Calculated properties

monoclinic CoTi2Si2 (C2/m) by DFT-PBEsol => unit-cell volume 271.1 Å³, number of atoms in the cell 20
orthorhombic PbCd3Se3Te (Pmm2) by PET-OMAD-S (machine-learned potential) => unit cell volume 256.8 Å³, number of atoms in the cell 8
La2PtCuSn4 (I-42m) by DFT-r2SCAN => volume of the conventional unit cell 397.3 Å³, number of atoms in the cell 16, volume per atom 24.83 Å³
monazite-type CaSeO4 (P21/c) by DFT-r2SCAN => volume of the unit cell (Z = 4) 314.4 Å³
BaSr2Zn3O6 (C2) by HISS => volume of the conventional unit cell (24 atoms) 373.2 Å³
SrAu4ZnIn (I-4m2) by GAM => cell volume V 311.7 Å³, number of formula units Z 2
orthorhombic Fe4Co2PtNi3 (Amm2) by DFT-PBEsol => unit cell volume (20 atoms) 224.7 Å³
dwornikite (NiSO4·H2O) by BEEF-vdW => unit cell volume 363.2 Å³, number of atoms in the cell 36, volume per atom 10.09 Å³
InSc4GaN6 (Cmmm) by DFT-PBEsol => volume of the unit cell (Z = 2) 267.9 Å³, volume per atom 11.16 Å³
Ba6AgTe2I3 (C2/m) by r2SCAN+rVV10 => volume of the conventional unit cell (24 atoms) 1029 Å³
TiCu2Ga (Fm-3m) by DFT-PBEsol => volume of the unit cell 209.2 Å³, number of atoms in the cell 16
orthorhombic Mg5CdO6 (Amm2) by BLYP+D3(BJ) => unit cell volume 288.2 Å³, number of atoms in the cell 24
monoclinic Pb3Si4Ge (Pm) by DFT-r2SCAN => cell volume V 218.1 Å³, number of atoms in the cell 8
trigonal K3Tl(SeO3)2 (P-3) by DFT-HSE06 => unit cell volume (12 atoms) 240.1 Å³, volume per atom 20.01 Å³
tetragonal KNa2SbS4 (I-42m) by DFT-PBEsol => unit cell volume (16 atoms) 389.0 Å³
rock salt TiN by GFN1-xTB (tight binding) => volume of the conventional unit cell 73.32 Å³, number of formula units Z 4
rhombohedral TaV3N4 (R-3m) by DFT-PBE => volume of the conventional unit cell (hexagonal axes, Z = 3) 223.3 Å³
orthorhombic Mg6ZnAl (Amm2) by DFT-r2SCAN => conventional cell volume 325.2 Å³, number of formula units Z 2
monoclinic BaSr3Zn4O8 (Pm) by rigid-ion Morse (force field) => conventional cell volume 229.4 Å³, number of atoms in the cell 16
tetragonal Cs2RhBr2Cl4 (I4/mmm) by r2SCAN+rVV10 => volume of the conventional unit cell 531.4 Å³, number of formula units Z 2
PbGe3Te4 (Pm) by rev-vdW-DF2 => volume of the unit cell (Z = 1) 236.0 Å³
tetragonal BaSrAu2 (P4/mmm) by AM05 => cell volume 114.7 Å³, number of formula units Z 1, volume per atom 28.68 Å³
triclinic LaGd7Ni8O16 (P-1) by DFT-HSE06 => unit-cell volume (Z = 1) 522.9 Å³, volume per atom 16.34 Å³
cubic ZrMoZn4 (F-43m) by SevenNet-0 (machine-learned potential) => unit cell volume 365.8 Å³, number of atoms in the cell 24